Crystal & Symmetry & Functional & Remark & Result \\
\hline
antimony telluride iodide (SbTeI) & C2/m & B3LYP & it relaxed far from the starting structure & volume of the conventional unit cell 703.7 Å³; number of atoms in the cell 12 \\
TiHf2O6 & C222 & PET-OMat-S (machine-learned potential) & - & conventional cell volume 418.5 Å³; number of formula units Z 2; volume per atom 23.25 Å³ \\
lanthanum titanium trioxide (LaTiO$_{3}$) & R$\bar{3}$c & MACE-MPA-0 (machine-learned potential) & - & unit cell volume (hexagonal axes) 374.3 Å³; number of formula units Z 6; volume per atom 12.48 Å³ \\
Cu2SnSiS4 & I-42m & r2SCAN & - & conventional cell volume 320.0 Å³; number of atoms in the cell 16 \\
RuRhAl$_{2}$ & Fm$\bar{3}$m & PBEsol & - & volume of the unit cell (Z = 4) 209.5 Å³ \\
WCoRh$_{7}$ & Fmm2 & PBEsol & - & volume of the conventional unit cell (36 atoms) 481.1 Å³ \\
KNaH$_{4}$N$_{2}$ & Pm & r²SCAN+D4 & - & volume of the conventional unit cell 95.33 Å³; number of formula units Z 1 \\
Sn$_{2}$GeSi & Pmm2 & GFN1-xTB (tight binding) & - & cell volume V 110.5 Å³; number of formula units Z 1; volume per atom 27.63 Å³ \\
La$_{2}$Fe$_{4}$AsPN$_{2}$ & Amm2 & HSE06 & - & unit cell volume 314.0 Å³; number of atoms in the cell 20; volume per atom 15.70 Å³ \\
Rb$_{2}$SrPu$_{2}$O$_{7}$ & Aem2 & r²SCAN+U & - & unit cell volume (Z = 4) 831.8 Å³ \\
rocksalt yttrium monoantimonide & - & SevenNet-l3i5 (machine-learned potential) & - & volume of the unit cell 239.9 Å³; number of formula units Z 4 \\
ordered Mg$_{0.5}$Cd$_{0.5}$Se & P$\bar{4}$m2 & optB88-vdW & - & cell volume V 113.3 Å³; number of atoms in the cell 4 \\
MnV$_{3}$(PO$_{4}$)$_{4}$ & Pm & r²SCAN+U & - & unit-cell volume 277.4 Å³; number of atoms in the cell 24; volume per atom 11.56 Å³ \\
Co$_{2}$PtPd & Pmmm & PET-OMat-S (machine-learned potential) & - & cell volume 53.49 Å³; number of atoms in the cell 4 \\
Cs$_{2}$AgSnBr$_{5}$ & Cmc2$_{1}$ & r²SCAN+rVV10 & - & unit cell volume 1305 Å³; number of formula units Z 4 \\
LaLuAl$_{2}$O$_{6}$ & I$\bar{4}$2m & PBEsol & - & unit cell volume (20 atoms) 208.0 Å³ \\
SnSSe & P3m1 & PET-MAD-S 1.6+D3(BJ) (machine-learned potential) & - & unit cell volume 146.7 Å³; number of formula units Z 2 \\
SrAgH$_{3}$ & Pm$\bar{3}$m & r2SCAN & - & cell volume V 62.50 Å³; number of formula units Z 1 \\
PbCdZn6Se8 & P-42m & PET-OMat-S (machine-learned potential) & - & volume of the unit cell 420.6 Å³; number of atoms in the cell 16 \\
stage-1 rubidium graphite & - & revPBE & - & cell volume (Z = 8) 1014 Å³ \\
Ni5CuB4 & C2/m & PBE & - & conventional cell volume (40 atoms) 352.0 Å³; volume per atom 8.800 Å³ \\
CoAg$_{2}$AuIn$_{2}$ & P3m1 & r2SCAN & - & cell volume (6 atoms) 107.5 Å³ \\
InTe2 & P63/mmc & r²SCAN+D3(BJ) & - & unit cell volume 181.1 Å³; number of atoms in the cell 6; volume per atom 30.18 Å³ \\
orthorhombic dicalcium stannide & - & r2SCAN & - & unit cell volume (12 atoms) 384.0 Å³; volume per atom 32.00 Å³ \\
InSH & Pm & PET-OMAD-S+D3(BJ) (machine-learned potential) & doubtful: it relaxed to a cell whose proportions differ from the given one's by over 8% & volume of the unit cell 120.0 Å³; number of atoms in the cell 6; volume per atom 19.99 Å³ \\
V$_{2}$NbMoO$_{8}$ & Cmmm & PBEsol & - & cell volume V 252.0 Å³; number of formula units Z 2 \\
LuFe$_{2}$O$_{4}$ & Pm & r²SCAN+U & - & cell volume (14 atoms) 156.1 Å³ \\
AgAlSeTe & I2$_{1}$2$_{1}$2$_{1}$ & BEEF-vdW & - & conventional cell volume 463.7 Å³; number of formula units Z 4 \\
Ag$_{2}$CdSiSe$_{2}$Te$_{2}$ & Cm & PET-OMat-S (machine-learned potential) & - & unit-cell volume (Z = 4) 938.5 Å³ \\
Ni4MgMnSn2 & P4/mmm & PBE & - & volume of the unit cell (8 atoms) 114.5 Å³ \\
Pb$_{3}$(B$_{3}$O$_{7}$)(NO$_{3}$) & Pnma & HSEsol & - & volume of the conventional unit cell (68 atoms) 905.8 Å³ \\
MgCd$_{3}$Te$_{2}$SSe & Pm & r2SCAN & - & unit cell volume 243.0 Å³; number of atoms in the cell 8; volume per atom 30.38 Å³ \\